Computed values

* orthorhombic Mg₄NiRhCo₂Sb₄ (I222, orthorhombic): LDA (VWN) (remark: another spin order may be lower) net moment 1.46 μB/formula unit